DFT results

PBEsol+DMFT predicts that VWO4 (space group Pmn21) has a Sommerfeld coefficient γ of 22.404 mJ/(mol K²). PBEsol+DMFT predicts that HfNbCN (space group I41md) has a Sommerfeld coefficient γ of 2.936 mJ/(mol K²). PBEsol+DMFT predicts that YCoIn5 (space group P4/mmm) has a Sommerfeld coefficient γ of 6.566 mJ/(mol K²). PBEsol+DMFT predicts that Co3PtNi2 (space group P3m1) has a Sommerfeld coefficient γ of 112.14 mJ/(mol K²). PBEsol+DMFT predicts that W2CoAg (space group Pmm2) has a Sommerfeld coefficient γ of 10.216 mJ/(mol K²). PBEsol+DMFT predicts that Co3Ni2 (space group P4/mmm) ((110) plane strained biaxially by +0.75%) has a Sommerfeld coefficient γ of 86.65 mJ/(mol K²). PBEsol+DMFT predicts that ZrNi4Zn2Ge (space group P4/mmm) has a Sommerfeld coefficient γ of 13.064 mJ/(mol K²). PBEsol+DMFT predicts that Be4FeGe (space group F-43m) has a Sommerfeld coefficient γ of 1.638 mJ/(mol K²). PBEsol+DMFT predicts that Ta2Ti3C2N3 (space group P3m1) has a Sommerfeld coefficient γ of 21.36 mJ/(mol K²). PBEsol+DMFT predicts that Ta2Mo3N5 (space group P-6m2) has a Sommerfeld coefficient γ of 12.18 mJ/(mol K²). PBEsol+DMFT predicts that Ti2FeCoNi2GaAl (space group Pmm2) has a Sommerfeld coefficient γ of 24.720 mJ/(mol K²). PBEsol+DMFT gives Pb2VO4 (space group I4/mmm) a Sommerfeld coefficient γ of 36.652 mJ/(mol K²). PBEsol+DMFT gives Sr8RuIr3 (space group Pm-3m) a Sommerfeld coefficient γ of 28.08 mJ/(mol K²). PBEsol+DMFT predicts that TiAgB (space group P-3m1) has a Sommerfeld coefficient γ of 3.717 mJ/(mol K²). PBEsol+DMFT gives ZrNi2Si2 (space group Fmmm) a Sommerfeld coefficient γ of 6.285 mJ/(mol K²). PBEsol+DMFT predicts that Ti3GeO (space group Cmcm) (on the lattice of Zr3GeO) has a Sommerfeld coefficient γ of 11.845 mJ/(mol K²). PBEsol+DMFT predicts that L12 VPt3 (-3% strain applied along the [001] axis) has a Sommerfeld coefficient γ of 41.80 mJ/(mol K²). PBEsol+DMFT gives Ti2In2N (space group R-3m) a Sommerfeld coefficient γ of 7.970 mJ/(mol K²). PBEsol+DMFT predicts that VMoB2 (space group Amm2) has a Sommerfeld coefficient γ of 5.288 mJ/(mol K²). PBEsol+DMFT predicts that the (110) surface of WMoAl2 (space group P4mm) (4.6 Å film) has a Sommerfeld coefficient γ of 3.380 mJ/(mol K²). PBEsol+DMFT predicts that La2Co2Ge (space group R-3m) has a Sommerfeld coefficient γ of 12.030 mJ/(mol K²). PBEsol+DMFT gives SbNiH6 (space group R-3) (under an applied pressure of 3 GPa) a Sommerfeld coefficient γ of 2.952 mJ/(mol K²). PBEsol+DMFT predicts that Sc2PtPdGa2 (space group P-6m2) (on the lattice of Ti2PtPdGa2) has a Sommerfeld coefficient γ of 6.810 mJ/(mol K²). PBEsol+DMFT gives V2Ni3 (space group Cmcm) a Sommerfeld coefficient γ of 31.800 mJ/(mol K²). PBEsol+DMFT gives VTiMo2Te8 (space group Pmm2) a Sommerfeld coefficient γ of 26.20 mJ/(mol K²). PBEsol+DMFT gives Re4Fe2PtPd3 (space group P4mm) (on the lattice of Re4Fe2PtNi3) a Sommerfeld coefficient γ of 50.62 mJ/(mol K²). PBEsol+DMFT predicts that V2ReS3Se3 (space group Cm) (at the lattice parameters of Mo2ReS3Se3) has a Sommerfeld coefficient γ of 22.509 mJ/(mol K²). PBEsol+DMFT gives TaRhPt2 (space group P4/mmm) a Sommerfeld coefficient γ of 1.648 mJ/(mol K²). PBEsol+DMFT predicts that LaCoAl6 (space group P4/mmm) has a Sommerfeld coefficient γ of 8.400 mJ/(mol K²). PBEsol+DMFT predicts that ScPd2Ga (space group P63/mmc) has a Sommerfeld coefficient γ of 6.328 mJ/(mol K²). PBEsol+DMFT predicts that a Hf2ZrNbN4(11-20) slab (space group R-3m) (6.3-Å-thick slab) has a Sommerfeld coefficient γ of 11.320 mJ/(mol K²). PBEsol+DMFT predicts that YRu2P2 (space group I4/mmm) has a Sommerfeld coefficient γ of 4.950 mJ/(mol K²).